First-principles data

At the DFT (r2SCAN) level, La<sub>2</sub>Pd<sub>4</sub>Al<sub>3</sub>Si (P-4m2) shows an unscreened Drude ħω_p of 4.13 eV, a minimum principal-axis bare plasma energy ħω_p,min of 2.85 eV, a position of the lowest plasmon resonance of 12.32 eV, a plasmonic quality factor −ε<sub>1</sub>/ε<sub>2</sub> at 633 nm of 0.54, a percentage of solar radiation absorbed by an opaque slab of 36 % and a daylight transmittance of a 10 nm film of 35 %.
According to DFT (r2SCAN), Ca<sub>2</sub>Pd<sub>4</sub>InSn<sub>3</sub> (P-4m2) has an unscreened Drude ħω_p of 5.15 eV, a minimum principal-axis bare plasma energy ħω_p,min of 4.18 eV, a position of the lowest plasmon resonance of 11.72 eV, a plasmonic quality factor −ε<sub>1</sub>/ε<sub>2</sub> at 633 nm of 1.0, a percentage of solar radiation absorbed by an opaque slab of 31 % and a daylight transmittance of a 10 nm film of 43 %.
At the DFT (r2SCAN) level, PtGa2Al (Cmcm) shows an unscreened Drude ħω_p of 5.44 eV, a minimum principal-axis bare plasma energy ħω_p,min of 4.72 eV, a position of the lowest plasmon resonance of 17.17 eV, a percentage of solar radiation absorbed by an opaque slab of 39 %, a daylight transmittance of a 10 nm film of 14 % and a width of the hyperbolic frequency range of 0.00 eV.
At the DFT (r2SCAN) level, Y<sub>3</sub>AgIn<sub>5</sub> (P-62m) shows an unscreened Drude ħω_p of 3.20 eV, a minimum principal-axis bare plasma energy ħω_p,min of 2.85 eV, a position of the lowest plasmon resonance of 12.11 eV, a percentage of solar radiation absorbed by an opaque slab of 44 %, a daylight transmittance of a 10 nm film of 21 % and a width of the hyperbolic frequency range of 0.00 eV.